Simulation summary

compound, symmetry, method, remark, result
tetragonal AlNb2Hf, P4/mmm, r2SCAN, -, volume of the unit cell (Z = 1) 73.61 Å³
monoclinic BiAs7Se12, Pm, HSE06, -, volume of the unit cell (Z = 1) 546.8 Å³
rock-salt AgCl, Fm-3m, MACE-MPA-0 (machine-learned potential), -, volume of the unit cell (Z = 4) 178.1 Å³
Li6Al2Si, P-3m1, PBEsol, -, volume of the unit cell (9 atoms) 137.3 Å³; volume per atom 15.26 Å³
SrC2-I, -, r2SCAN, -, volume of the unit cell 114.8 Å³; number of formula units Z 2; volume per atom 19.13 Å³
tetragonal ZrLaN2, I41/amd, r2SCAN, -, volume of the unit cell (Z = 4) 240.3 Å³
tetragonal Ru2Mn6H, I4/mmm, r2SCAN, -, volume of the unit cell 227.7 Å³; number of atoms in the cell 18
monoclinic DySi3O, P21/m, r2SCAN+rVV10, -, volume of the unit cell (20 atoms) 376.8 Å³
tetragonal NbNaO3, P4mm, SCAN, -, volume of the unit cell (Z = 1) 63.60 Å³
hexagonal NiMoAs, P-62m, r2SCAN, -, volume of the unit cell (Z = 3) 120.2 Å³; volume per atom 13.36 Å³
orthorhombic Al2PtMg, Cmcm, r2SCAN, -, volume of the unit cell (Z = 4) 274.7 Å³
monoclinic Hg3S2Se, Cc, PBEsol, -, volume of the unit cell (24 atoms) 635.1 Å³
cubic Al2NiSc3C, Fd-3m, r2SCAN, -, volume of the unit cell (Z = 16) 1765 Å³; volume per atom 15.76 Å³
Al2B6N5P3, P3m1, PET-OMat-S (machine-learned potential), -, volume of the unit cell (16 atoms) 149.9 Å³; volume per atom 9.367 Å³
monoclinic TaHfCuTe5, P21/m, r2SCAN+rVV10, -, volume of the unit cell 896.3 Å³; number of atoms in the cell 32
cubic InCu4Li, F-43m, PET-OMat-S (machine-learned potential), -, volume of the unit cell 342.6 Å³; number of formula units Z 4
L12-ordered CuAu3, -, EAM (force field), -, volume of the unit cell 62.84 Å³; number of formula units Z 1
Cu3O, P6322, PBEsol, -, volume of the unit cell (8 atoms) 87.91 Å³
monoclinic Cd2Cu2Ba2Te5, C2/m, PBEsol+D3(BJ), doubtful: it relaxed to a cell whose proportions differ from the given one's by over 8%, volume of the unit cell (22 atoms) 612.5 Å³
tetragonal HfLu2O4Br2, I4/mmm, PBE, -, volume of the unit cell (18 atoms) 334.3 Å³
monoclinic TiFeF8, C2/m, r2SCAN+U+rVV10, -, volume of the unit cell (Z = 4) 490.0 Å³
monoclinic Al3InSbAs3, Pm, PET-MAD-S 1.6 (machine-learned potential), -, volume of the unit cell (8 atoms) 206.7 Å³
trigonal NbTaMg4O9, P3c1, r2SCAN, -, volume of the unit cell (Z = 2) 321.9 Å³; volume per atom 10.73 Å³
orthorhombic CuAg4, Fmmm, PBEsol, -, volume of the unit cell 312.3 Å³; number of atoms in the cell 20